DFT results

Crystal	Space group	Method	Remark	Energy of mixing from Hg3BiI3 and Zn3BiI3 in the Pm structure [meV/atom]
BiHg2ZnI3	Pm, monoclinic	PBEsol	doubtful: the cell and its end members may not have kept one structure	14.38